Computed values

Within DFT-HSE06, Rb2AgIrCl6 (I4/m) is found to have a lowest zone-centre optic mode frequency (negative when imaginary) of 26.65 1/cm.